Computed values

Sr3Rh4Sb4 [I-43m]; DFT (r2SCAN); absorption of a small sphere in water (400 to 700 nm) 19 μm²/μm³; absorption of a small sphere in water (700 to 1350 nm) 6.5 μm²/μm³
Pd6B [C2/c]; DFT (r2SCAN); absorption of a small sphere in water (400 to 700 nm) 19 μm²/μm³; absorption of a small sphere in water (700 to 1350 nm) 4.8 μm²/μm³